Q: What does DFT-r2SCAN give for rhombohedral Ag2Cl6SnSr (R3)?
A: The unit cell volume (hexagonal axes) is 831.1 Å³ and the number of formula units Z is 3.